First-principles data

When Li2Te2O5 (space group Pccn) is calculated with r²SCAN, the distance between the nearest tellurium and oxygen atoms is 1.85 angstrom and the distance between the nearest lithium and oxygen atoms is 1.94 angstrom.
When the (10-11) facet of AuIn4Ni2 (space group R-3m) (10.7 Å slab) is calculated with PBEsol, the density of states within about 0.2 eV of the Fermi energy is 0.451 states/eV per atom.
When BBaF2GaO3 (space group P6_3/m) is calculated with r²SCAN, the linear pressure coefficient of Eg is 72.1 meV/GPa, the theoretical band gap volume deformation potential is -5.22 eV, the theoretical direct-gap volume deformation potential aV is -4.96 eV and the bulk modulus is 72.4 GPa.
When AgCl5Zn2 (space group Cmcm) is calculated with r²SCAN+rVV10, the mh* (DOS) is 17 m_0, the valence-band effective DOS at 300 K is 1.8e+21 cm^-3 and the energy separation between the two highest valence bands is 0.00 eV.
We ran r²SCAN on a Nb3Mn/a-HfO2 gate stack (remark: a learned potential made the glass; this method failed a lab check: effective work function on HfO₂) and found that its effective gate work function φm,eff is 3.779 eV.
We ran r²SCAN with HSE06 band edges on an O monovacancy (VO) in inverse spinel dizinc stannate (space group P4_122) (8d site (0.01, 0.26, 0.76), growth conditions most favorable to the defect) (remark: further charges may be stable) and found that its formation energy with the Fermi level at midgap is 0.09 eV.
When AuBr4NaRb (space group Pmmm) is calculated with r²SCAN, the crystallographic density Dx is 4.463 g/cm³, the average nearest-neighbor distance is 2.801 angstrom, the a-axis length is 4.107 angstrom, the unit-cell edge length b is 7.271 angstrom, the c-axis lattice parameter is 7.788 angstrom and the average distance from the Na site to its 8 nearest neighbors is 3.229 angstrom.
We ran r²SCAN with spin–orbit coupling on electron transport in ordered Hg0.5Cd0.5S (space group Pmn2_1) (remark: The undoped crystal's own electrons and holes change the coefficient by 10 μV/K or more up to 10¹⁸ per cm³ at 900 K, and the second set's often at heavier doping and lower temperature too. Those values hang on the gap, and on giving electrons and holes the same relaxation time. r2SCAN usually makes a gap too narrow. HSE06 gives these bands a gap of 1.25 eV) and found that its Seebeck coefficient at 600 K and a carrier concentration of 1e+18 cm⁻³ is -288 μV K⁻¹ and its Seebeck coefficient at 600 K and a carrier concentration of 1e+19 cm⁻³ is -124 μV K⁻¹.